Computed values

When the (001) surface of SrCaYBiO6 (space group P21) is calculated with r2SCAN meta-GGA, the surface IP is 4.5 eV.

When the (110) surface of SrMoSiO5 (space group C2/c) (top layer Sr, then O, from the bulk band edges) is calculated with HSE06 hybrid DFT, the surface IP is 1.7 eV.